Calculated properties

| compound | symmetry | method | result |
|---|---|---|---|
| Sn$_{4}$S$_{7}$Se | Cm | SevenNet-l3i5+D3(BJ) (machine-learned potential) | cell volume V 553.8 Å³; number of formula units Z 2; volume per atom 23.07 Å³ |
| HgZnGeS$_{4}$ | I$\bar{4}$ | DFT-r2SCAN | cell volume V 314.0 Å³; number of atoms in the cell 14 |